Computed values

Q: What does r²SCAN give for chalcopyrite MgSiP2?
A: The conventional cell volume is 333.7 Å³, the number of atoms in the cell is 16 and the volume per atom is 20.86 Å³.

Task: estimate the LDA result for ZrIn3 in No. 139.
Answer: conventional cell volume (8 atoms) 167.6 Å³

Q: What does LDA give for CSi11 in No. 146?
A: The conventional cell volume (hexagonal axes, Z = 3) is 635.1 Å³.

Q: What does OFR2 give for δ-WC?
A: The conventional cell volume (Z = 1) is 20.86 Å³.

Q: What does r2SCAN+rVV10 give for LaCuC2 in No. 38?
A: The conventional cell volume is 115.0 Å³ and the number of atoms in the cell is 8.

Task: estimate the SevenNet-0 (machine-learned potential) result for Ru7Rh3 in No. 187.
Answer: conventional cell volume (10 atoms) 141.1 Å³

Task: estimate the r²SCAN result for NiRu3As6P2 in No. 10.
Answer: conventional cell volume (12 atoms) 193.1 Å³

Task: estimate the r²SCAN result for CrP in Pnma.
Answer: conventional cell volume 111.4 Å³, number of formula units Z 4 and volume per atom 13.92 Å³

Task: estimate the PET-OMAD-S (machine-learned potential) result for Cs3Ag2Cl3Br2 in No. 139.
Answer: conventional cell volume (20 atoms) 706.6 Å³

Task: estimate the r²SCAN result for CrB3 in No. 166.
Answer: conventional cell volume (hexagonal axes, 24 atoms) 189.6 Å³

Q: What does PBEsol give for Li2Y3CuGe3 in No. 38?
A: The conventional cell volume is 344.2 Å³ and the number of formula units Z is 2.

Q: What does PBE give for Ba3Ir4Sn4 in No. 217?
A: The conventional cell volume (22 atoms) is 570.9 Å³.

Task: estimate the PBEsol result for TaRhCo2 in No. 123.
Answer: conventional cell volume 50.36 Å³ and number of atoms in the cell 4

Task: estimate the PBE result for NbW2O8 in No. 38.
Answer: conventional cell volume (22 atoms) 262.6 Å³

Task: estimate the HSE06 result for Cu2HgSnTeS3 in No. 8.
Answer: conventional cell volume (Z = 2) 377.9 Å³

Q: What does LDA give for GeBi2S4 in No. 166 (remark: doubtful: it relaxed to a cell whose proportions differ from the given one's by over 8%)?
A: The conventional cell volume (hexagonal axes, 21 atoms) is 447.4 Å³ and the volume per atom is 21.30 Å³.

Q: What does r²SCAN give for PdAs3 in No. 204?
A: The conventional cell volume is 657.3 Å³ and the number of atoms in the cell is 32.

Task: estimate the r2SCAN+rVV10 result for AuAg2In in No. 164.
Answer: conventional cell volume (Z = 1) 73.99 Å³ and volume per atom 18.50 Å³

Q: What does SevenNet-0 (machine-learned potential) give for NaLi5O6 in R32?
A: The conventional cell volume (hexagonal axes) is 346.6 Å³ and the number of atoms in the cell is 36.

Q: What does HSE06 give for NbV4Ge in No. 65?
A: The conventional cell volume (12 atoms) is 169.0 Å³.

Q: What does PET-OMAD-S (machine-learned potential) give for Mg2CdO3 in C2/m?
A: The conventional cell volume is 255.9 Å³ and the number of atoms in the cell is 24.

Q: What does r2SCAN+rVV10 give for AgGa5Se8 in No. 82?
A: The conventional cell volume is 1366 Å³ and the number of formula units Z is 4.

Task: estimate the MACE-MPA-0+D3(BJ) (machine-learned potential) result for Ti3SiO8 in Immm.
Answer: conventional cell volume 234.2 Å³ and number of formula units Z 2

Task: estimate the PBEsol result for Sr2SnTiO6 in No. 38.
Answer: conventional cell volume (Z = 2) 260.9 Å³